Calculated properties

Formula, Space group, Theory, Result
ScY2MgN, P4/mmm, SevenNet-0 (machine-learned potential), volume of the conventional unit cell 107.9 Å³; number of atoms in the cell 5
Ti3B4O6N4, P312, DFT (r2SCAN), volume of the conventional unit cell 187.3 Å³; number of formula units Z 1; volume per atom 11.02 Å³